{"formula": "Li2CoMnO4", "sg": "P2/m", "xc": "r2SCAN+U", "volumetric mass density [g cm⁻³]": 4.54, "formation energy with respect to competing phases [meV/atom]": 37}
{"formula": "NdMnGe", "sg": "Pnma", "xc": "r²SCAN", "volumetric mass density [g cm⁻³]": 6.98, "formation energy with respect to competing phases [meV/atom]": 36, "total density of states (TDOS) at E_F [per eV per atom]": 0.64}
{"formula": "monoclinic CrMgMn3O8", "sg": "Cm", "xc": "r2SCAN+U", "volumetric mass density [g cm⁻³]": 4.31, "formation energy with respect to competing phases [meV/atom]": 42}
{"formula": "monoclinic CrF5Ti", "sg": "C2/c", "xc": "r2SCAN+U", "volumetric mass density [g cm⁻³]": 3.34, "formation energy with respect to competing phases [meV/atom]": 15}
{"formula": "monoclinic AgPd2Ra2Tl", "sg": "Cm", "xc": "r²SCAN", "volumetric mass density [g cm⁻³]": 9.18, "formation energy with respect to competing phases [meV/atom]": 24, "E_coh [eV atom⁻¹]": 3.08, "total density of states (TDOS) at E_F [per eV per atom]": 0.58}
{"formula": "tetragonal Be2P2Sr", "sg": "I4/mmm", "xc": "r²SCAN", "volumetric mass density [g cm⁻³]": 3.31, "E_coh [eV atom⁻¹]": 4.07}
{"formula": "cubic rubidium hexachlorotechnetate (Rb2TcCl6)", "sg": "Fm-3m", "xc": "r2SCAN+rVV10", "volumetric mass density [g cm⁻³]": 3.33, "formation energy with respect to competing phases [meV/atom]": -161, "E_coh [eV atom⁻¹]": 3.55}
{"formula": "tetragonal KNa2O4V", "sg": "I-42m", "xc": "r²SCAN", "volumetric mass density [g cm⁻³]": 2.78, "formation energy with respect to competing phases [meV/atom]": 1, "E_coh [eV atom⁻¹]": 4.74}